DFT results

formula	space group	system	functional	remark	result
BiCa2O6Ti	R3, #146	lattice fixed to that of Ca2SnBiO6	MS2	-	density of states within about 0.2 eV of the Fermi energy 0.374 states/eV per atom
MgMn3O8Ti	C2/m, #12	-	HSE06 hybrid DFT	-	maximum absolute local magnetic moment on Mn (atomic-sphere integration) 4.28 μB
CuPd4Sn2Sr	R-3m, #166	-	r2SCAN meta-GGA	-	ε_1 at 633 nm -5.9; absorptive part ε_2 of the complex permittivity for 633 nm light 10
Bi3Se2TeY6	C2/m, #12	-	r²SCAN+rVV10	metallic, and in good metals electrons carry most of the heat	Pugh ratio (K/G) 1.71; v_l 4.14 km s⁻¹; S-wave velocity V_S 2.37 km s⁻¹; average speed of sound 2.64 km s⁻¹; Θ_D 258 K; minimum lattice contribution to the thermal conductivity 0.53 W/mK